Simulation summary

Task: estimate the r2SCAN + SOC result for cesium bismuth gallium bromide (Cs₂BiGaBr₆) (I4/m, #87).
Answer: r2SCAN-calculated gap including spin-orbit effects 0.12 eV

Q: What does r2SCAN + SOC give for K4TlF5 (I4/m)?
A: The r2SCAN-calculated gap including spin-orbit effects is 4.39 eV.

Q: What does r2SCAN + SOC give for thallium calcium vanadium sulfide (TlCaVS₄) (P2₁/m, #11)?
A: The r2SCAN-calculated gap including spin-orbit effects is 1.58 eV.

Q: What does r2SCAN + SOC give for C₁₁H₁₁ClO₃ (P2₁, #4)?
A: The r2SCAN-calculated gap including spin-orbit effects is 2.44 eV.

Q: What does r2SCAN + SOC give for rubidium potassium lithium chloride (Rb₃K₄LiCl₈) (C2/m, #12)?
A: The r2SCAN-calculated gap including spin-orbit effects is 5.57 eV.

Q: What does r2SCAN + SOC give for NH₄Li(NH₃)₄PNH₂S₃·NH₃ (P1̄, #2)?
A: The r2SCAN-calculated gap including spin-orbit effects is 3.73 eV.

Task: estimate the r2SCAN + SOC result for yttrium gold oxide (YAuO₂) (P6₃/mmc, #194).
Answer: r2SCAN-calculated gap including spin-orbit effects 2.76 eV

Task: estimate the r2SCAN + SOC result for Li2 Pb1 Se4 Si1 (Cm, #8).
Answer: r2SCAN-calculated gap including spin-orbit effects 1.32 eV

Q: What does r2SCAN + SOC give for O13 Sb6 (P2₁/m, #11)?
A: The r2SCAN-calculated gap including spin-orbit effects is 2.13 eV.

Q: What does r2SCAN + SOC give for C₄H₁₂N₆O₃ (P1̄, #2)?
A: The r2SCAN-calculated gap including spin-orbit effects is 3.73 eV.

Q: What does r2SCAN + SOC give for magnesium vanadium nitride (Mg₂VN₃) (C2/c, #15)?
A: The r2SCAN-calculated gap including spin-orbit effects is 0.72 eV.

Task: estimate the r2SCAN + SOC result for lanthanum niobium tungsten oxide (La₇Nb₃W₄O₃₀) (P1̄, #2).
Answer: r2SCAN-calculated gap including spin-orbit effects 3.74 eV

Task: estimate the r2SCAN + SOC result for 27R-silicon carbide.
Answer: r2SCAN-calculated gap including spin-orbit effects 2.38 eV
Experiment gives SiC (8H, P63mc) a band gap of 2.86 eV (indirect, exciton gap).

Q: What does r2SCAN + SOC give for tantalum selenide (Ta₃Se₂) (Aem2, #39)?
A: The r2SCAN-calculated gap including spin-orbit effects is 0.00 eV.

Q: What does r2SCAN + SOC give for cesium sodium indium bromide (Cs₂NaInBr₄) (P2/m, #10)?
A: The r2SCAN-calculated gap including spin-orbit effects is 2.97 eV.

Task: estimate the r2SCAN + SOC result for CuIn3P2Te2 (P-4m2).
Answer: r2SCAN-calculated gap including spin-orbit effects 0.21 eV

Q: What does r2SCAN + SOC give for Li1 O1 S1 Sc1 (P2₁/c, #14)?
A: The r2SCAN-calculated gap including spin-orbit effects is 3.08 eV.